| crystal | space group | case | method | remark | result |
|---|---|---|---|---|---|
| rhombohedral Sr<sub>2</sub>BiNbO<sub>6</sub> | R-3 | - | PBEsol | - | m<sub>h</sub>* (harmonic average over directions) 0.436 mₑ; Voigt–Reuss–Hill shear modulus 37.19 GPa; aggregate Young's modulus Y (VRH) 101.8 GPa; elastic stiffness coefficient c<sub>11</sub> 228.5 GPa; elastic stiffness coefficient c<sub>12</sub> 117.6 GPa |
| Cs2ZrBi2 | Ibam | - | r2SCAN with spin–orbit coupling | - | r2SCAN band gap with spin-orbit coupling 0.36 eV |
| 1T-TiS<sub>2</sub> | - | La<sub>Ti</sub> defect, substituted fraction x = 1/9 | MACE-MPA-0+D3(BJ) (machine-learned potential) | - | substitution energy 0.30 eV |
| rhombohedral ZrTe<sub>2</sub> | R-3m | at 4.5 GPa | LDA | - | lowest zone-center optical phonon frequency (negative if imaginary) 103.2 cm^-1 |
| cubic AgMnCr<sub>4</sub>Se<sub>8</sub> | F-43m | at T = 300 K | r2SCAN | - | Λ<sub>median</sub> of heat-carrying phonons 120 nm; median v<sub>g</sub> (heat carriers) 1.9 km/s; median τ of heat-carrying phonons 42 ps |
| Zr4NiGa | I422 | - | PBEsol+DMFT | - | maximum dynamically screened moment of a d shell in the paramagnetic state 0.055 Bohr magnetons; largest instantaneous d-electron local moment 1.042 Bohr magnetons; quasiparticle mass enhancement 1.034 |
| CoFeMg2Ge2 | No. 72 | - | r2SCAN with spin–orbit coupling | - | Co orbital magnetic moment (spin quantization axis along c) 0.083 Bohr magnetons; local orbital moment on Co for spin quantisation along the a axis 0.065 Bohr magnetons |
| P-3m1 BaMg2P2(0001) on P63/mmc WSe2(0001) | - | - | r2SCAN+rVV10 with HSE06 band edges | - | valence band offset E<sub>v</sub>(BaMg<sub>2</sub>P<sub>2</sub>) − E<sub>v</sub>(WSe<sub>2</sub>) 0.607 eV; conduction band offset E<sub>c</sub>(BaMg<sub>2</sub>P<sub>2</sub>) − E<sub>c</sub>(WSe<sub>2</sub>) 0.948 eV |
| tetragonal Nb<sub>8</sub>Ni | I4/mmm | - | r2SCAN | metallic, and in good metals electrons carry most of the heat | Pugh ratio (K/G) 4.12; speed of sound (longitudinal) 5.27 km/s; transverse wave speed c<sub>T</sub> 2.26 km/s; average acoustic velocity 2.55 km/s; T<sub>D</sub> 294 K; theoretical minimum κ<sub>L</sub> 0.82 W/mK |
| CaS(100)/Cu<sub>3</sub>TaS<sub>4</sub>(100) stack | - | - | r2SCAN+rVV10 with HSE06 band edges | - | valence band offset E<sub>v</sub>(CaS) − E<sub>v</sub>(Cu<sub>3</sub>TaS<sub>4</sub>) 0.431 eV; conduction band offset E<sub>c</sub>(CaS) − E<sub>c</sub>(Cu<sub>3</sub>TaS<sub>4</sub>) 0.979 eV |
| CuMn2O4 | Imma | - | r2SCAN+U | - | magnetic moment at the Cu site -0.33 Bohr magnetons |
| CaCuP2 | Cmcm | - | r2SCAN | - | unscreened free-electron (Drude) plasma energy 6.19 eV; lowest bare plasma energy over all polarisations 1.48 eV; lowest plasmon frequency 16.09 eV; Q<sub>LSP</sub> (−ε′/ε″) at 633 nm 0.12; solar energy absorption of an opaque layer 43 % |